DFT results

r2SCAN with HSE06 band edges predicts that substitutional fluorine on the oxygen site in rhombohedral barium tin niobium oxide (Ba6SnNb4O18) (space group #166) (18h site at (0.16, 0.84, 0.53)) (remark: further charges may be stable) has a photoluminescence linewidth at room temperature for recombination of a valence-band hole with the defect in charge state 0 of 0.55 eV.
r2SCAN with HSE06 band edges gives a selenium antisite on the silicon site in monoclinic Ag2SiSe3 (space group #14) (remark: further charges may be stable) a photoluminescence linewidth at room temperature for recombination of a valence-band hole with the defect in charge state -1 of 0.33 eV.
r2SCAN with HSE06 band edges predicts that Cl on O's site in Sm2O2(CN2) (space group P-3m1) (remark: further charges may be stable) has a photoluminescence linewidth at room temperature for recombination of a valence-band hole with the defect in charge state 0 of 0.57 eV.
r2SCAN with HSE06 band edges gives a scandium self-interstitial in orthorhombic calcium scandium sulfide (CaSc2S4) (space group #62) (remark: further charges may be stable) a photoluminescence linewidth at room temperature for recombination of a valence-band hole with the defect in charge state +2 of 0.34 eV.
r2SCAN with HSE06 band edges gives Mg on In's site in In2(CN2)3 (space group R-3c) (remark: further charges may be stable) a free-to-bound emission linewidth at room temperature (electron capture in charge state 0) of 0.52 eV.
r2SCAN with HSE06 band edges predicts that substitutional lead on the bismuth site in trigonal BiGaTeO6 (space group #149) has a free-to-bound emission linewidth at room temperature (electron capture in charge state 0) of 0.54 eV.
r2SCAN+rVV10 with HSE06 band edges gives a vacant tellurium site in orthorhombic Cd4Te3S (space group #31) (2a position with (x, y, z) = (0, 0.16, 0.62)) (remark: further charges may be stable) a free-to-bound emission linewidth at room temperature (electron capture in charge state +1) of 0.45 eV.
r2SCAN with HSE06 band edges predicts that substitutional magnesium on the scandium site in orthorhombic Sc2W3O12 has a free-to-bound emission linewidth at room temperature (electron capture in charge state 0) of 0.67 eV.